[PET-OMat-S (machine-learned potential)] Zr4C3N in No. 166: conventional cell volume (hexagonal axes) = 308.4 Å³, number of atoms in the cell = 24
[PET-OMat-S (machine-learned potential)] HfTiV2N4 in No. 25: cell volume (8 atoms) = 79.00 Å³